We ran r2SCAN+D3(BJ) on Ga2Al4P5As (P3m1) and found that its conventional cell volume (Z = 1) is 248.2 Å³.